Compound & Space group & Case & Functional & Remark & Result & experiment \\
\hline
orthorhombic InBiBa2S5 & No. 36 & - & r2SCAN+rVV10 & - & spontaneous polarisation 28.0 μC/cm²; switching barrier upper bound 117 meV/atom; polar well depth upper bound 117 meV/atom; ideal switching field upper bound 57.6 MV/cm; non-polar reference's energy above the crystal 117 meV/atom & - \\
monoclinic TiLiF5 & No. 15 & substitutional Ga on the Ti site & r2SCAN with HSE06 band edges & further charges may be stable & zero phonon line (electron capture at charge 0) 3.12 eV; relaxation energy (electron capture at charge 0) 2.41 eV; mean phonon energy (electron capture at charge 0) 55 meV; lower bound on the Huang Rhys factor (electron capture at charge 0) 43.9; classical barrier to nonradiative capture (electron capture at charge 0) 0.05 eV & - \\
(101)-oriented tetragonal GaInZnSe4 surface & No. 82 & - & DFT (r2SCAN) & - & surface energy 0.45 J/m2 & - \\
orthorhombic InCu3O6 & No. 65 & - & spin-polarised G₀W₀@HSE06 (with r2SCAN+U's spin-orbit coupling added) & - & splitting of the conduction edge between the spins by G0W0 from HSE06 with spin-orbit coupling 0.00 eV; band gap by G0W0 from HSE06 with spin-orbit coupling 2.16 eV; margin from the conduction edge up to the lowest empty d level by G0W0 from HSE06 with spin-orbit coupling 0.00 eV & - \\
monoclinic GaMn3Li2O8 & No. 12 & - & r2SCAN+U & - & distance to the next valence band of its spin 1.71 eV & - \\
Y3CBi & Cmmm & - & DFT (r2SCAN) & - & states at the Fermi level 0.50 per eV per atom & - \\
monoclinic U2CeNa3Se6 & No. 12 & - & r2SCAN+rVV10 & - & energy of formation -1.69 eV/atom & - \\
K2HgUI6 & R3 & - & r2SCAN+U & - & volume 51.4 Å³/atom & - \\
GdTaO4(001)/GaP(110) stack & - & - & r2SCAN+rVV10 & - & work of separation 0.741 J/m²; shortest distance across 1.92 Å; interface dipole -0.661 eV & - \\
La3FeGaS7 & P63 & - & r2SCAN and HSE06 & - & highest polar longitudinal frequency 392 cm-1 & - \\
C16H12Br2CuN4 & P-1 & - & r2SCAN+rVV10 & - & nearest neighbours (C–H) 1.08 Å; nearest neighbours (C–N) 1.32 Å; nearest neighbours (C–C) 1.37 Å; nearest neighbours (Cu–N) 1.95 Å; nearest neighbours (Cu–Br) 2.39 Å & - \\
α-GaAgO2 & - & - & r2SCANh & - & electronic permittivity 5.19; lowest optical vibration at Γ 80 cm⁻¹; highest vibration at Γ, with the longitudinal shift 704 cm⁻¹ & - \\
trigonal TaTi2Ba3O9 & No. 164 & - & r2SCAN+U & - & electrons per atom (filled shells, Ba 5p) 5.9; band centre from the Fermi level (filled shells, Ba 5p) -13.16 eV; electrons per atom (filled shells, Ti 3d) 2.0; band centre from the Fermi level (filled shells, Ti 3d) -4.83 eV; electrons per atom (filled shells, Ta 5d) 2.4; band centre from the Fermi level (filled shells, Ta 5d) -6.31 eV & - \\
orthorhombic Bi2Co2NbSc & No. 31 & - & HSE06 + SOC & - & undoped Seebeck coefficient with scattering by density of states (600 K) 498 μV/K; undoped Seebeck coefficient with scattering by density of states (900 K) 273 μV/K & - \\
Sc4V2Zn3C3 & C2/c & - & DFT (r2SCAN) & - & mean Bader charge (Sc) 1.60 e; mean Bader charge (V) 1.22 e; mean Bader charge (Zn) -0.95 e; mean Bader charge (C) -1.99 e & - \\
orthorhombic TiZrCuO5 & No. 19 & - & r2SCAN and HSE06 & - & highest polar longitudinal frequency 830 cm-1 & - \\
trigonal RhAgCs2H6 & No. 164 & - & G0W0+BSE & - & energy of the lowest bright exciton 3.868 eV; refractive index at 589 nm with excitons 1.965 & - \\
Ta4CoCuAl4 & Amm2 & - & mBEEF & - & density of states within about 0.2 eV of the Fermi level 0.453 states/eV per atom; spin polarisation near the Fermi level 13.31 %; largest spin moment on one atom 1.473 μB & - \\
SrCe2S4 & I-42d & - & DFT (r2SCAN) & - & energy above hull 0.0 meV/atom; cohesive energy 5.52 eV/atom; density 4.92 g/cm³ & - \\
cubic Ca6Si2O & No. 225 & - & r2SCAN + SOC & The undoped crystal's own electrons and holes change the coefficient by 10 μV/K or more up to 10¹⁹ per cm³ at 600 K and up to 10²⁰ at 900 K, and the second set's often at heavier doping and lower temperature too. Those values, of which some even have their sign reversed, hang on the gap, and on giving electrons and holes the same relaxation time. r2SCAN usually makes a gap too narrow. HSE06 gives these bands a gap of 0.73 eV & undoped Seebeck coefficient (300 K) -624 μV/K; undoped Seebeck coefficient (600 K) -316 μV/K; undoped Seebeck coefficient (900 K) -223 μV/K & - \\
rhombohedral CrSc3O6 & No. 148 & - & r2SCAN+U & - & elastic constant (C11) 324 GPa; elastic constant (C12) 118 GPa; elastic constant (C13) 145 GPa; elastic constant (C33) 261 GPa; elastic constant (C44) 87.2 GPa; elastic constant (C14) -5.1 GPa & - \\
Si(110) covered by Sc & - & - & r2SCAN with HSE06 band edges & - & electron barrier 0.361 eV; hole barrier 0.757 eV & Sc on Si: Schottky barrier for electrons = 0.3 eV (lightly doped n-type, diode saturation current); Sc on Si (amorphous, a-Si:H): Schottky barrier for holes = 0.97 eV (film, hydrogenated amorphous Si, p-type, no intentional insulating layer, dark I-V) \\
trigonal VCsSbI6 & No. 149 & - & r2SCAN+U+rVV10 & - & electron density of states mass 4.0 m_e; effective density of conduction states at 300 K 2e+20 per cm³; distance to the next conduction band of its spin 0.01 eV; hole mass 17 m_e; hole density of states mass 12 m_e; effective density of valence states at 300 K 1e+21 per cm³ & - \\
orthorhombic SnGa2Ag5 & No. 71 & - & DFT (r2SCAN) & - & energy of formation 0.07 eV/atom & - \\
monoclinic C14H9ClN4O2 & No. 4 & - & r2SCAN+rVV10 & - & mean Bader basin volume (C) 10.5 Å³; mean Bader basin volume (H) 6.3 Å³; mean Bader basin volume (O) 16.1 Å³; mean Bader basin volume (N) 10.9 Å³; mean Bader basin volume (Cl) 31.0 Å³ & - \\
NaReO4 & I41/a & - & DFT (r2SCAN) & - & bulk modulus 32 GPa & - \\
Nb2O5 & P21/m & - & r2SCAN+rVV10 & - & electron mass (along b) 0.75 m_e; electron mass (along a) 0.84 m_e; electron mass (along c) 24 m_e & Nb2O5 (α): electron mass = 4 m_e (oxygen-deficient, n-type, Seebeck effect) \\
(10-2)-oriented monoclinic CaP4 surface & No. 14 & terminated by P over P and Ca & DFT (r2SCAN) & - & outer atoms move out from slab middle (P) -0.03 Å & - \\
hexagonal Sn6Fe6Tm & No. 191 & - & DFT (r2SCAN) & - & field gradient Vzz (Fe) 3.29 ×10²¹ V/m²; field gradient's asymmetry (Fe) 0.73 & - \\
ZnC2O4·4H2O & P3121 & - & r2SCAN+rVV10 & - & energy above hull 41 meV/atom; cohesive energy 4.25 eV/atom; density 2.11 g/cm³ & - \\
rhombohedral RhTe6I3 & No. 167 & interstitial H & r2SCAN+rVV10 with HSE06 band edges & - & unpaired electrons (charge +1) 0.00; unpaired electrons (charge 0) 1; unpaired electrons (charge -1) 0.00 & - \\
hexagonal Zn3Ba4F14 & No. 189 & - & DFT (r2SCAN) & signs depend on the cell's orientation & piezoelectric strain coefficient (d11) -5.7 pC/N & - \\